* Rb<sub>12</sub>O<sub>5</sub>F<sub>2</sub> (C2/m, #12): r2SCAN+rVV10 shifted to the HSE06 gap calculated absorption onset energy minus bandgap 0.53 eV, direct absorption onset at α = 10 μm⁻¹ 3.41 eV, optical absorption coefficient for vertical transitions at a wavelength of 589 nm 0.00 per μm, maximum theoretical PV efficiency for a 0.5-micrometer-thick absorber (direct absorption only) 8.8 %